Computed values

We ran HSE06 on lanthanum titanium trioxide (LaTiO₃) (#167) and found that its maximum absolute local magnetic moment on Ti (atomic-sphere integration) is 0.65 μB. Experimentally, LaTiO3 (Pnma) has an ordered moment of 0.45 μB (for Ti, 10 K, G-type antiferromagnet, powder neutron diffraction).
When Sr₆BiO₈ (#225) is calculated with HSE06, the maximum absolute local magnetic moment on O (atomic-sphere integration) is 0.12 μB and the maximum absolute local magnetic moment on Bi (atomic-sphere integration) is 0.12 μB.
When Y₃RhSe₂ (#71) is calculated with HSE06, the maximum absolute local magnetic moment on Y (atomic-sphere integration) is 0.16 μB.
When CuSeF (#12) is calculated with HSE06, the maximum absolute local magnetic moment on Cu (atomic-sphere integration) is 0.44 μB and the maximum absolute local magnetic moment on Se (atomic-sphere integration) is 0.22 μB.
When Fe3(P2O7)2 (P1) is calculated with HSE06, the maximum absolute local magnetic moment on Fe (atomic-sphere integration) is 4.03 μB and the maximum absolute local magnetic moment on O (atomic-sphere integration) is 0.12 μB.
When Mn3SbO8 (P63mc) is calculated with HSE06, the maximum absolute local magnetic moment on Mn (atomic-sphere integration) is 2.97 μB.
When (O2)Bi2F6 (Cmce) is calculated with HSE06, the maximum absolute local magnetic moment on O (atomic-sphere integration) is 0.55 μB.
When KAg2BiF8 (P-1) is calculated with HSE06, the maximum absolute local magnetic moment on Ag (atomic-sphere integration) is 0.59 μB and the maximum absolute local magnetic moment on F (atomic-sphere integration) is 0.16 μB.
We ran HSE06 on RbCuAuBr₆ (#1) and found that its maximum absolute local magnetic moment on Cu (atomic-sphere integration) is 0.55 μB.
When Na₆TiBr₈ (#166) is calculated with HSE06, the maximum absolute local magnetic moment on Ti (atomic-sphere integration) is 1.65 μB.
When Na4CoPd3O8 (C2/m) is calculated with HSE06, the maximum absolute local magnetic moment on Co (atomic-sphere integration) is 1.15 μB.
When FrMnGaF₆ (#74) is calculated with HSE06, the maximum absolute local magnetic moment on Mn (atomic-sphere integration) is 4.23 μB.
We ran HSE06 on Mn3VO8 (Cmc21) and found that its maximum absolute local magnetic moment on Mn (atomic-sphere integration) is 2.67 μB and its maximum absolute local magnetic moment on V (atomic-sphere integration) is 0.80 μB.
We ran HSE06 on BiNi2InO6 (R3) and found that its maximum absolute local magnetic moment on Ni (atomic-sphere integration) is 1.70 μB.
When Rb2CrSnF6 (C2/m) is calculated with HSE06, the maximum absolute local magnetic moment on Cr (atomic-sphere integration) is 3.14 μB.
When Ra₂NbVO₆ (#139) is calculated with HSE06, the maximum absolute local magnetic moment on V (atomic-sphere integration) is 1.55 μB.
We ran HSE06 on Tl₃PdF₆ (#87) and found that its maximum absolute local magnetic moment on Pd (atomic-sphere integration) is 0.60 μB and its maximum absolute local magnetic moment on F (atomic-sphere integration) is 0.11 μB.
When BiU₃O₄ (#123) is calculated with HSE06, the maximum absolute local magnetic moment on U (atomic-sphere integration) is 2.15 μB and the maximum absolute local magnetic moment on Bi (atomic-sphere integration) is 0.14 μB.
When C8H14CuN4O6 (P21) is calculated with HSE06, the maximum absolute local magnetic moment on Cu (atomic-sphere integration) is 0.73 μB.
When Mg₃VO₄ (#221) is calculated with HSE06, the maximum absolute local magnetic moment on V (atomic-sphere integration) is 2.19 μB.
We ran HSE06 on C12H16Cl3N8Ru (C2/c) and found that its maximum absolute local magnetic moment on Ru (atomic-sphere integration) is 0.64 μB.
We ran HSE06 on LaMnO₄ (#14) and found that its maximum absolute local magnetic moment on Mn (atomic-sphere integration) is 1.57 μB.
We ran HSE06 on Li₂Fe₂TiO₅ (#1) and found that its maximum absolute local magnetic moment on Fe (atomic-sphere integration) is 3.48 μB and its maximum absolute local magnetic moment on O (atomic-sphere integration) is 0.11 μB.
When InVBr₂F (#123) is calculated with HSE06, the maximum absolute local magnetic moment on V (atomic-sphere integration) is 2.21 μB.